Computed values

Within PBEsol+DMFT, a (001)-oriented surface of Co<sub>2</sub>Cu<sub>2</sub>Al (I4/mmm) (t<sub>film</sub> = 14.2 Å) is found to have an electronic specific heat coefficient C<sub>el</sub>/T of 30.110 mJ/(mol K²).